formula & space group & theory & result \\
\hline
Na$_{3}$Nb$_{4}$O$_{8}$ & #187 & r²SCAN & unit cell volume 176.0 Å³; number of formula units Z 1 \\
C15 NbCo2 & Fd-3m & PBEsol & volume of the unit cell (24 atoms) 294.2 Å³; volume per atom 12.26 Å³ \\
Ni$_{4}$Ti & #87 & r2SCAN+rVV10 & conventional cell volume 111.8 Å³; number of atoms in the cell 10 \\
Cs$_{2}$Lu$_{2}$O$_{10}$Ti$_{3}$ & #15 & r2SCAN+U+rVV10 & unit cell volume (68 atoms) 939.1 Å³ \\
C$_{6}$NbTa$_{5}$ & #12 & SevenNet-0 (machine-learned potential) & cell volume 271.1 Å³; number of atoms in the cell 24 \\
AgS$_{2}$Sc & #160 & r2SCANh & conventional cell volume (hexagonal axes) 250.4 Å³; number of atoms in the cell 12; volume per atom 20.87 Å³ \\
As$_{3}$In$_{4}$P & #25 & MACE-MPA-0+D3(BJ) (machine-learned potential) & cell volume V (8 atoms) 223.5 Å³ \\
CaLi$_{2}$O$_{4}$Ti & #152 & r²SCAN & volume of the unit cell (24 atoms) 283.0 Å³ \\
potassium metaplumbate (K$_{2}$PbO$_{3}$) & #36 & r²SCAN & volume of the conventional unit cell (24 atoms) 445.0 Å³ \\
Ge2S2SeTe & P3m1 & vdW-DF3-opt2 & cell volume (6 atoms) 132.8 Å³ \\
Sc9Al & Amm2 & r²SCAN & conventional cell volume (20 atoms) 477.2 Å³; volume per atom 23.86 Å³ \\
Mn$_{4}$ScTi & #123 & PBEsol & volume of the conventional unit cell 76.59 Å³; number of atoms in the cell 6; volume per atom 12.77 Å³ \\
Ag$_{7}$Au$_{11}$In$_{2}$ & #166 & r²SCAN & volume of the unit cell (hexagonal axes, Z = 3) 1066 Å³; volume per atom 17.77 Å³ \\
GeLu$_{2}$O$_{2}$ & #139 & r²SCAN & volume of the conventional unit cell (10 atoms) 178.1 Å³ \\
Ba$_{2}$H$_{2}$Se & #164 & r²SCAN & cell volume (Z = 1) 137.1 Å³; volume per atom 27.42 Å³ \\
Li$_{2}$O$_{4}$PbSr & #121 & r²SCAN & conventional cell volume 210.4 Å³; number of formula units Z 2 \\